compound  space group  theory  remark  result
rhombohedral TaVO₄  #166  PBEsol+U  another spin order may be lower  net magnetic moment 2.00 μB/formula unit
YBiCl6  Amm2  r²SCAN+rVV10  -  total spin moment per formula unit 0.00 μB
orthorhombic Mn₂SeTe  #59  WC  not the ground state  net moment per formula unit 9.34 μB
tetragonal FeCdO₂  #123  DFT (PBEsol)  another spin order may be lower  total magnetic moment per formula unit 3.09 μB
triclinic Mo₃Hg₂Br₈  #2  r²SCAN+rVV10  -  net magnetic moment 0.00 μB/formula unit
NaBaInAs2  Cmc21  HSE06 hybrid DFT  -  net moment per formula unit 0.00 μB
K2PbNi(NO2)6  Fm-3  r²SCAN+U  -  magnetic moment 2.00 μB/formula unit
orthorhombic Rb₂S₂  #71  r²SCAN+rVV10  -  magnetic moment 0.00 μB per formula unit